formula; symmetry; system; method; remark; result
MgRuAgSi; F-43m; -; r²SCAN; -; mean atomic volume 14.5 Å^3/atom
ordered AgAlS1.5Se0.5; C2; -; GGA-PBEsol; -; ΔEf -0.72 eV/atom
Sc6Ni5Ir; Cmmm; -; r²SCAN; -; "bare conduction-electron plasma energy Ep 5.42 eV; minimum unscreened plasma energy over polarizations 5.31 eV; lowest plasmon frequency 13.38 eV; localised surface plasmon Q factor (−ε1/ε2) for 633 nm light 0.22; solar absorptance of an opaque sample 41 %; visible transmittance T_vis at a film thickness of 10 nm 50 %"
K2ZnSi2O6; C2221; -; r²SCAN; signs depend on the cell's orientation; "piezoelectric modulus d14 -6.3 pC/N; piezoelectric modulus d25 -4.3 pC/N; piezoelectric modulus d36 -6.5 pC/N"
Pt2Ga; P63/mmc; -; r²SCAN; -; "imaginary part of the interband dielectric function at 3 eV 10; imaginary part of the interband dielectric function at 5 eV 7.5"
β-trisilicon tetranitride; -; defect pair of a Hf-for-Si substitution and O in an interstitial position; HSE; shallow levels aren't counted; "q_max (most positive stable charge) 0 e; lowest stable charge state -2 e"
EuCmV2O8; I-4m2; -; r²SCAN; -; "E_hull 4 meV atom⁻¹; cohesion energy 6.24 eV/atom; mass density 6.17 g/cm^3; net magnetic moment 0.00 μB per formula unit"
Cs2Ba2O3; P21/c; -; r²SCAN; -; calculated bandgap 2.05 eV
substitutional In on the Si site at the ScSi(010)/Si(001) interface; -; 0.42×10¹⁴ per cm²; r²SCAN; "a nearly equal site gives another shift; the Fermi level reaches a band edge; an idealized interface; this method failed its lab check"; ΔΦBn (doped − undoped) 0.00 eV
Ta2CoIr5; Amm2; -; r²SCAN; -; mean atomic volume 14.5 Å^3/atom
Sr3Cu2Fe2O5Se2; I4/mmm; -; r²SCAN; -; ΔE to next VB (same spin) 0.00 eV
La2AlN3; C2/c; -; r2SCANh; -; calculated bandgap 2.62 eV